First-principles data

Calculations on Mg2ZnO3 (P4_2/mmc, #131) with DFT (PBEsol) yield a minimum optical phonon frequency ω_min at the Γ point (imaginary modes negative) of 103.8 cm^-1, an average κL at room temperature of 24.72 W/m·K, a lattice thermal conductivity κ⊥ (normal to c) at room temperature of 22.20 W/m·K, a lattice contribution to the c-axis thermal conductivity at room temperature of 29.74 W/m·K and an isotopically pure lattice thermal conductivity κ_pure at room temperature, averaged over x, y and z of 25.87 W/m·K. With DFT (PBEsol), we obtain for Ruddlesden-Popper K3Zn2F7 (+2.4% biaxial strain parallel to (100)) a minimum optical phonon frequency ω_min at the Γ point (imaginary modes negative) of 61.85 cm^-1, an average electronic part of the relative permittivity of 2.277 and a direction-averaged n(0) of 1.509. Calculations on Sr2CaTe3 (P-3m1) with MACE-MPA-0 (machine-learned potential) yield a minimum optical phonon frequency ω_min at the Γ point (imaginary modes negative) of 61.36 cm^-1. Calculations on Cu2CdGeTe4 (I-42m, #121) (external pressure of 1 GPa) with r2SCAN meta-GGA yield a minimum optical phonon frequency ω_min at the Γ point (imaginary modes negative) of 42.11 cm^-1. Calculations on Pd2Te2SeS (Pm, #6) with PET-OMat-S (machine-learned potential) yield a minimum optical phonon frequency ω_min at the Γ point (imaginary modes negative) of 65.09 cm^-1. Calculations on Be2CdZn2Se5 (R3m) with SevenNet-l3i5 (machine-learned potential) yield a minimum optical phonon frequency ω_min at the Γ point (imaginary modes negative) of 31.51 cm^-1. Calculations on CuGePS (R3m, #160) with HSE06 hybrid DFT yield a minimum optical phonon frequency ω_min at the Γ point (imaginary modes negative) of 76.89 cm^-1. Calculations on GaB2P2Sb (P3m1, #156) with DFT (PBEsol) yield a minimum optical phonon frequency ω_min at the Γ point (imaginary modes negative) of 83.38 cm^-1, an average κL at room temperature of 61.20 W/m·K, a lattice thermal conductivity κ⊥ (normal to c) at room temperature of 66.89 W/m·K, a lattice contribution to the c-axis thermal conductivity at room temperature of 49.84 W/m·K and an isotopically pure lattice thermal conductivity κ_pure at room temperature, averaged over x, y and z of 67.76 W/m·K. Calculations on Sn2SiC (P3m1) with HSE06 hybrid DFT yield a minimum optical phonon frequency ω_min at the Γ point (imaginary modes negative) of 60.48 cm^-1. Calculations on Nb2W5 (R-3m, #166) with PET-MAD-S 1.6 (machine-learned potential) yield a minimum optical phonon frequency ω_min at the Γ point (imaginary modes negative) of 114.1 cm^-1. Calculations on Sc2O3 (P6_3/mmc, #194) with DFT (PBEsol) yield a minimum optical phonon frequency ω_min at the Γ point (imaginary modes negative) of 90.43 cm^-1. With r2SCAN meta-GGA, we obtain for Si3Ge4 (R-3m) a minimum optical phonon frequency ω_min at the Γ point (imaginary modes negative) of 46.46 cm^-1, an average κL at room temperature of 57.20 W/m·K, a lattice thermal conductivity κ⊥ (normal to c) at room temperature of 64.91 W/m·K, a lattice contribution to the c-axis thermal conductivity at room temperature of 41.77 W/m·K and an isotopically pure lattice thermal conductivity κ_pure at room temperature, averaged over x, y and z of 66.61 W/m·K. With DFT (PBEsol), we obtain for CdGa4Sb4Se (R3m, #160) a minimum optical phonon frequency ω_min at the Γ point (imaginary modes negative) of 28.79 cm^-1, an average κL at room temperature of 10.20 W/m·K, a lattice thermal conductivity κ⊥ (normal to c) at room temperature of 11.63 W/m·K and an isotopically pure lattice thermal conductivity κ_pure at room temperature, averaged over x, y and z of 10.37 W/m·K. With rVV10, we obtain for PtSnTe3S (P3m1, #156) (uniaxially strained by +1% along [11-20]) a minimum optical phonon frequency ω_min at the Γ point (imaginary modes negative) of 31.91 cm^-1. Calculations on Ge2ZnS2Te (P3m1, #156) (at the lattice parameters of Ge2SnS2Te) with DFT (PBEsol) yield a minimum optical phonon frequency ω_min at the Γ point (imaginary modes negative) of 35.61 cm^-1. With DFT-LDA, we obtain for Sr2SeH2 (I4/mmm) a minimum optical phonon frequency ω_min at the Γ point (imaginary modes negative) of 104.4 cm^-1. Calculations on In4PAsSb2 (R3m, #160) (external pressure of 0.5 GPa) with MACE-MPA-0+D3(BJ) (machine-learned potential) yield a minimum optical phonon frequency ω_min at the Γ point (imaginary modes negative) of 26.36 cm^-1. Calculations on CdHgZn2Te4 (P-4m2, #115) with PBEsol+D3 yield a minimum optical phonon frequency ω_min at the Γ point (imaginary modes negative) of 17.39 cm^-1. Calculations on W2OF8 (C2/m, #12) with r²SCAN+rVV10 yield a minimum optical phonon frequency ω_min at the Γ point (imaginary modes negative) of 28.81 cm^-1. Calculations on Ta2GaSi (R3m, #160) with PET-OMAD-S (machine-learned potential) (remark: doubtful: it relaxed to a cell whose proportions differ from the given one's by over 8%) yield a minimum optical phonon frequency ω_min at the Γ point (imaginary modes negative) of 149.9 cm^-1. With DFT (PBEsol), we obtain for Ru2RhAl3 (P4/mmm, #123) a minimum optical phonon frequency ω_min at the Γ point (imaginary modes negative) of 123.8 cm^-1. Calculations on Sc3Sb (Pm-3n, #223) with HSE06 hybrid DFT yield a minimum optical phonon frequency ω_min at the Γ point (imaginary modes negative) of 87.45 cm^-1. With PET-OMat-S (machine-learned potential), we obtain for Sc5FeSe6 (P-31m) (remark: not the ground state) a minimum optical phonon frequency ω_min at the Γ point (imaginary modes negative) of -29.71 cm^-1. Calculations on WTiZrSnS8 (P-1, #2) with DFT (PBEsol) yield a minimum optical phonon frequency ω_min at the Γ point (imaginary modes negative) of 45.82 cm^-1.